trigonal TaSi5CGe5 (space group P3m1, trigonal) was studied in PBEsol, where its cell volume equals 235.1 Å³ and its number of atoms in the cell equals 12.

Within PBE, orthorhombic V2TiTaSi8 (space group C222, orthorhombic) is found to have a unit cell volume (Z = 2) of 327.4 Å³ and a volume per atom of 13.64 Å³.